Computed values

Crystal; Space group; Theory; Result
C22H14Br2N2; Pnc2; r²SCAN+rVV10; "magnitude of the Br quadrupole coupling constant 569 MHz; highest Br NQR frequency 285 MHz"
Nb-V-Mo compound Nb3VMo; C2/m; DFT (r2SCAN); "magnitude of the Mo quadrupole coupling constant 0.500 MHz; highest Mo NQR frequency 0.139 MHz"
Pd-Cu-Au compound Pd2CuAu; R-3m; DFT (r2SCAN); "magnitude of the Cu quadrupole coupling constant 9.03 MHz; highest Cu NQR frequency 4.52 MHz"
Rb2LiCoBr6 (rubidium lithium cobalt bromide); P-3m1; r²SCAN+U+rVV10; "magnitude of the Li quadrupole coupling constant 0.026 MHz; highest Li NQR frequency 0.013 MHz; principal EFG component Vzz at the Co site -16.2 ×10²¹ V/m²; EFG asymmetry (Co) 0.16; magnitude of the Co quadrupole coupling constant 164 MHz; highest Co NQR frequency 35.1 MHz"